DFT results

Na2Li4AcScP4 (space group C2/m)
functional: r²SCAN
remark: doubtful
electron band mass: 0.56 m_e

ilmenite NiTiO3 (space group R-3)
functional: r2SCAN+U
electron band mass: 5.80 m_e